First-principles data

r2SCAN run on GaCd₂LiSe₄ (I4̄) finished: cell volume = 413.0 Å³, number of atoms in the cell = 16
MACE-MPA-0+D3(BJ) (machine-learned potential) run on AlSe (C2/m) finished: cell volume = 205.4 Å³, number of formula units Z = 4